We ran DFT-PBEsol on trigonal NaBaLaCl6 (P3, No. 143) and found that its cell volume (Z = 1) is 227.0 Å³.
When tetragonal SrPbZrTiO6 (P4mm, No. 99) is calculated with MACE-MPA-0 (machine-learned potential), the unit-cell volume is 138.7 Å³, the number of atoms in the cell is 10 and the volume per atom is 13.87 Å³.
When rhombohedral LiHgN (R3m, No. 160) is calculated with PET-OMat-S (machine-learned potential), the cell volume V (hexagonal axes, 18 atoms) is 288.0 Å³.
When cubic Ni3Bi (Pm-3m, No. 221) is calculated with DFT-PBEsol, the cell volume is 53.65 Å³, the number of formula units Z is 1 and the volume per atom is 13.41 Å³.
When orthorhombic LaAuTe2 (Pnnm, No. 58) is calculated with SevenNet-l3i5 (machine-learned potential) (remark: doubtful: it relaxed to a cell whose proportions differ from the given one's by over 8%), the cell volume V is 286.1 Å³ and the number of formula units Z is 2.
When monoclinic Ti4Ir2Pd3 (C2/m, No. 12) is calculated with DFT-r2SCAN, the cell volume V (18 atoms) is 273.2 Å³.
We ran DFT-r2SCAN on orthorhombic Zn2GaO2(BO3) (Pbam, No. 55) and found that its conventional cell volume is 343.1 Å³ and its number of formula units Z is 4.
When orthorhombic Ta3Zr3Sn2 (Pmm2, No. 25) is calculated with DFT-PBE, the volume of the conventional unit cell is 165.4 Å³, the number of atoms in the cell is 8 and the volume per atom is 20.67 Å³.
When orthorhombic SrCdHf2O6 (Cmcm, No. 63) is calculated with DFT-r2SCAN, the unit cell volume is 522.0 Å³ and the number of atoms in the cell is 40.
We ran DFT-r2SCAN on cubic LiCu4In (F-43m, No. 216) and found that its conventional cell volume is 333.7 Å³, its number of atoms in the cell is 24 and its volume per atom is 13.90 Å³.
We ran rMS-RPBEl on trigonal Ag3Te2 (P-3m1, No. 164) and found that its volume of the unit cell (Z = 1) is 121.1 Å³ and its volume per atom is 24.22 Å³.
When tetragonal MgScZr2C (P4/mmm, No. 123) is calculated with SCAN, the unit-cell volume is 96.40 Å³ and the number of formula units Z is 1.
We ran DFT-r2SCAN on orthorhombic Ac2Ni2Hg (Cmmm, No. 65) and found that its volume of the conventional unit cell (10 atoms) is 252.1 Å³ and its volume per atom is 25.21 Å³.
When orthorhombic W5MoO12 (P2_12_12_1, No. 19) is calculated with r²SCAN+U, the unit cell volume (72 atoms) is 785.5 Å³.
We ran PET-OMAD-S (machine-learned potential) on GaAl3As4 (Cc) and found that its unit-cell volume is 731.8 Å³ and its number of atoms in the cell is 32.
We ran rVV10 on triclinic C4H12F4O2S2Sn2 (P-1, No. 2) and found that its cell volume V (26 atoms) is 304.9 Å³.